When Sr₆Zr₃O₁₀S₂ in P2₁/c is calculated with r2SCAN meta-GGA, the unit cell volume (42 atoms) is 709.4 Å³.